Computed values

When MnNiO₂ (space group Cmmm) (at p = 4 GPa) is calculated with DFT (PBEsol), the lowest Γ-point phonon frequency excluding acoustic modes (imaginary reported as negative) is -134.7 cm⁻¹.
We ran HSE12 on YNi₄In (space group F4̄3m) and found that its lowest Γ-point phonon frequency excluding acoustic modes (imaginary reported as negative) is 111.2 cm⁻¹.